Calculated properties

Crystal & Space group & System & Method & Conduction-band effective mass [mₑ] \\
\hline
monoclinic Mn₂GeBr₆ & C2/m, No. 12 & atomically thin sheet, 2L & vdW-DF-C09 & 1.44 \\
rhombohedral NbKO₃ & R3m, No. 160 & - & HSE06 & 0.82 \\
C11H13NO3 & P-1 & - & r2SCAN+rVV10 & 3.50 \\
Tl2WCl6 & I4/mmm & - & r2SCAN+U+rVV10 & 1.60 \\